Simulation summary

BrCl₅Na₂ (C2/m) | r2SCAN+rVV10 | unit cell volume 427.8 Å³ | number of atoms in the cell 16
SnTi₂Zn₂ (Cmmm) | GGA-PBEsol | volume of the conventional unit cell (Z = 2) 161.7 Å³
perovskite CoHoO₃ | rVV10 | volume of the conventional unit cell 211.8 Å³ | number of formula units Z 4
SnTi₃ (Pmmn) | r²SCAN | unit cell volume 144.6 Å³ | number of formula units Z 2